r2SCAN run on Mg2ZnSe2S (space group Cc) finished: total moment μ_tot = 0.00 μB per formula unit
r2SCAN run on TiAgAuGa (space group P4/nmm) (remark: another spin order may be lower) finished: total spin moment = 1.16 μB per formula unit
PBEsol run on SrPtBe2Si (space group I4mm) finished: magnetic moment per formula unit = 0.00 μB
r²SCAN+rVV10 run on Fe2Pd3Au (space group P4/mmm) finished: total magnetization per formula unit = 7.32 μ_B
r2SCAN run on MgVF6 (space group I4/mmm) (remark: another spin order may be lower) finished: net magnetic moment = 1.00 μB/formula unit
GAM run on Bi3RuFe2O9 (space group P-3m1) (remark: another spin order may be lower) finished: magnetic moment = 11.00 μB/formula unit
r²SCAN+U+rVV10 run on KTlMn2Cl6 (space group C2/c) finished: magnetic moment per formula unit = 0.00 μB
r2SCAN run on Hf3NbAl2C2 (space group P3m1) finished: total spin moment per formula unit = 0.00 μB
r2SCAN run on InHS2 (space group Pmn21) finished: total magnetic moment = 0.00 μB per formula unit
r2SCAN run on RbMn2As2H (space group I4mm) finished: total magnetization per formula unit = 0.00 μ_B
r2SCAN run on CoB2 (space group P6/mmm) finished: magnetic moment = 0.00 μB/formula unit
r2SCAN run on GeBPN4 (space group I212121) finished: net magnetic moment = 0.00 μB per formula unit
r²SCAN+rVV10 run on CrO2 (space group Pmmn) finished: total spin moment = 2.00 μB per formula unit
r2SCAN run on Ag3PO4 (space group P-43m) finished: magnetic moment per formula unit = 0.00 μB
r2SCAN run on RbAgCl2 (space group Pa-3) finished: net magnetic moment = 0.00 μB per formula unit
WC run on Hf2VRu (space group P4/mmm) (remark: not the ground state) finished: net moment = 1.81 μB/formula unit
r²SCAN+rVV10 run on Hg2ZnTe3 (space group Cc) finished: total spin moment per formula unit = 0.00 μB
PBE run on BaYPb (space group Pnma) finished: net moment = 1.0 μB/formula unit
r2SCAN run on NiGaGe (space group Cmce) finished: magnetic moment = 0.00 μB/formula unit
revPBE+D3 run on YbAs (space group Fm-3m) finished: net magnetic moment = 0.00 μB per formula unit
PBEsol run on La2FeHgO6 (space group R-3) (remark: another spin order may be lower) finished: total spin moment = 2.0 μB/formula unit
r²SCAN+rVV10 run on cubic SrRuO3 (space group Pm-3m) finished: magnetic moment per formula unit = 2.26 μB
r2SCAN run on Zr4Tl2C2N (space group R-3m) finished: magnetic moment = 0.00 μB/formula unit
r²SCAN+rVV10 run on CsYTe2 (space group P3m1) finished: magnetic moment = 0.00 μB per formula unit